C5H7N3O3 (space group P21/c), under an applied pressure of 4 GPa
functional: DD-RSH-CAM
calculated smallest direct gap: 4.692 eV

HgCd3Te4 (space group Amm2)
functional: PBEsol
calculated smallest direct gap: 0.169 eV
experiment: Cd0.75Hg0.25Te (alloy, F-43m): optical gap 1.03 eV (film, electrodeposited, annealed at 300 C, optical absorption)

C6H10S2 (space group P21/c), -1.5% biaxial strain in the (001) plane
functional: HSE06+D3
calculated smallest direct gap: 4.646 eV
hole mass (harmonic mean over directions): 1.279 m_e

BeZn3Se2Te2 (space group Pmm2)
functional: HSE06
calculated smallest direct gap: 2.345 eV

Ag2CdSnS4 (space group Ama2), lattice fixed to that of Ag2ZnSnS4
functional: GW (G0W0 from HSE06)
calculated smallest direct gap: 1.229 eV

SiSSe (space group Cc), lattice fixed to that of GeSSe
functional: HSE06
calculated smallest direct gap: 3.837 eV

Li2MgCl2Br2 (space group Cmmm)
functional: HSE06
calculated smallest direct gap: 6.305 eV

Sr3Sc4O9 (space group R3)
functional: HSE06
calculated smallest direct gap: 5.200 eV

γ-Si3N4 (space group Fd-3m), +4.5% uniaxial strain along [111]
functional: DD-r2SCANH
calculated smallest direct gap: 4.899 eV
experiment: unstrained Si3N4 (γ, spinel, Fd-3m): band gap 5.05 eV

Pb3ZnSe4 (space group P-43m)
functional: mBJ
calculated smallest direct gap: 1.856 eV

ZrTiSSe3 (space group Pm), [001] axis strained by +1.5%, remaining dimensions unchanged
functional: HSE06
calculated smallest direct gap: 0.791 eV

InAl2P3 (space group P3m1)
functional: WC
calculated smallest direct gap: 1.823 eV

ordered Si0.5Sn0.5 (space group P-6m2), under an applied pressure of 1 GPa
functional: rMS-RPBEl
calculated smallest direct gap: 0.396 eV

KBrCl2 (space group P63/mmc), lattice fixed to that of RbBrCl2
functional: rSCAN
calculated smallest direct gap: 2.694 eV

In2Ga2S5Se (space group C2), -4.5% uniaxial strain along [100]
functional: MVS
remark: doubtful: the run may have ended in a false, metastable or unconverged electronic or spin state
calculated smallest direct gap: 1.474 eV

SrBPO5 (space group P3221), on the lattice of BaBPO5
functional: LC-ωPBE
calculated smallest direct gap: 12.62 eV
median energy of the optical transitions: 21.04 eV